Calculations on BaIrCuAl5 in Imm2 with r2SCAN yield a spectral extent of optical hyperbolicity of 0.00 eV and a ⟨ε2^inter⟩ (800–2500 nm) of 36.